Simulation summary

harmonic phonons in HSE06 (as a correction to r2SCAN's) predicts that stannite ZnCu2SiS4 in I-42m has an average phonon frequency (HSE06) of 237 cm-1, an E_ZPE from HSE06 phonons of 44.2 meV per atom, a HSE06 frequency of the lowest cell-doubling zone-boundary mode (imaginary modes shown as negative) of 64 cm-1, a maximum phonon frequency (HSE06) of 547 cm-1 and a per-axis RMS thermal displacement of Zn atoms at 0 K from HSE06 of 0.04803 angstrom.